DFT results

Formula & Space group & Theory & Result \\
\hline
Nb2AlB6 & P6/mmm, hexagonal & r2SCAN & product of resistivity and electron mean free path along the least favourable axis 11.9 ×10⁻¹⁶ Ω m² \\
Gd3Rh2Cd3 & P-62m, hexagonal & r2SCAN & product of resistivity and electron mean free path along the least favourable axis 25.6 ×10⁻¹⁶ Ω m²; spin polarization of the current -13 % \\
CrPd4Pt & Pmmm, orthorhombic & r2SCAN & product of resistivity and electron mean free path along the least favourable axis 11.5 ×10⁻¹⁶ Ω m² \\
La2Mg6Sn3 & P-62m, hexagonal & r2SCAN & product of resistivity and electron mean free path along the least favourable axis 85.0 ×10⁻¹⁶ Ω m² \\
ZrIr4Zn2Ge & P4/mmm, tetragonal & r2SCAN & product of resistivity and electron mean free path along the least favourable axis 28.7 ×10⁻¹⁶ Ω m² \\
Ba2AgIn4Ga3 & P-4m2 & r2SCAN & product of resistivity and electron mean free path along the least favourable axis 45.8 ×10⁻¹⁶ Ω m² \\
Zr4GaC2Sb & P-6m2, hexagonal & r2SCAN & product of resistivity and electron mean free path along the least favourable axis 43.1 ×10⁻¹⁶ Ω m² \\
GaHf4Se8 & R-3m, rhombohedral & r2SCAN+rVV10 & product of resistivity and electron mean free path along the least favourable axis 477 ×10⁻¹⁶ Ω m² \\
LaMnSe3 & Pnma, orthorhombic & r2SCAN & product of resistivity and electron mean free path along the least favourable axis 104 ×10⁻¹⁶ Ω m²; spin polarization of the current 100 % \\
CsPbCo2Br8 & R-3, rhombohedral & r2SCAN+U+rVV10 & product of resistivity and electron mean free path along the least favourable axis 247 ×10⁻¹⁶ Ω m²; spin polarization of the current 19 % \\
NbPd7 & I4/mmm, tetragonal & r2SCAN & product of resistivity and electron mean free path along the least favourable axis 17.6 ×10⁻¹⁶ Ω m² \\
Zr3AuN & Cmcm, orthorhombic & r2SCAN & product of resistivity and electron mean free path along the least favourable axis 26.3 ×10⁻¹⁶ Ω m² \\
ScAuSn & P63mc & r2SCAN & product of resistivity and electron mean free path along the least favourable axis 150 ×10⁻¹⁶ Ω m² \\
MoMn2GaN & P4/mmm, tetragonal & r2SCAN & product of resistivity and electron mean free path along the least favourable axis 33.1 ×10⁻¹⁶ Ω m² \\
Ba2AgSi3 & Fmmm & r2SCAN & product of resistivity and electron mean free path along the least favourable axis 198 ×10⁻¹⁶ Ω m² \\
BaCa3Ni & Pmn21, orthorhombic & r2SCAN+rVV10 & product of resistivity and electron mean free path along the least favourable axis 61.1 ×10⁻¹⁶ Ω m² \\